First-principles data

Compound  Space group  Case  Functional  Theoretical band gap of the junction's crystal, with spin-orbit coupling [eV]
InGaAsP  #24  donors: 5, acceptors: 5, bias: 0.3  HSE06 with spin-orbit coupling, on the junction's k-mesh  1.25